formula	space group	system	method	minimum ΔE_swap for one atom pair (MLIP energies and geometries, no DFT relaxation) [eV]	machine-learned potential energy difference, lowest competing ordering minus the given structure, in cells relaxed by that potential and not by DFT (smallest cells, or any size if clearly below that structure) [meV/atom]
Pd₁₃Ge₂	P1̄	pair: Ge Pd	a learned potential	0.24	-4